Simulation summary

crystal & symmetry & functional & result \\
\hline
Hf6MnTe2 & P-62m & r²SCAN & density 12.34 g cm⁻³; atomization energy per atom 5.49 eV atom⁻¹; electronic density of states at the Fermi level N(E$_{F}$) 0.491 per eV per atom \\
TiTa2W5 & I4/mmm & r²SCAN & modulus of elasticity in shear 73.6 GPa; Young modulus 202 GPa; negative ratio of transverse to axial strain 0.37; density 16.9 g cm⁻³; bulk modulus B 258 GPa; universal elastic anisotropy (A$_{U}$) 0.07 \\